Simulation summary

compound; space group; functional; states at the Fermi level per eV per atom of its element (Y 4d); states at the Fermi level per eV per atom of its element (Ta 5d); states at the Fermi level per eV per atom of its element (Ir 5d)
Y2TaIr3; P6_3/mmc, No. 194; r²SCAN; 0.53; 0.81; 0.41